Simulation summary

With r²SCAN0, we obtain for CuSi23O48 (C2) a mean atomic volume of 12.6 A^3/atom.
With r2SCAN meta-GGA, we obtain for Zr4FeAl (P4/mcc) a rigidity modulus of 39.9 GPa, a Young's modulus of 106 GPa, a transverse contraction ratio of 0.33, a density ρ of 6.15 g cm⁻³, a bulk modulus B of 105 GPa and a universal anisotropy of 0.21.